r²SCAN gives PaSc<sub>2</sub>Na<sub>3</sub>S<sub>6</sub> (space group C2/m, #12) a first-neighbor distance r(Sc–S) of 2.64 Å, a first-neighbor distance r(Pa–S) of 2.73 Å and a first-neighbor distance r(Na–S) of 2.82 Å.
r2SCAN+rVV10 gives PaHoS<sub>4</sub> (space group P2/m, #10) a first-neighbor distance r(Pa–S) of 2.60 Å and a first-neighbor distance r(Ho–S) of 2.72 Å.